Simulation summary

Crystal; Symmetry; Theory; Remark; Enthalpy of mixing ΔH_mix from the F-43m end members GaSb and InSb [meV per atom]
CuAu-ordered InGaSb2; P-4m2; r2SCANh; doubtful: it includes the strain energy of another functional's geometry; 18.11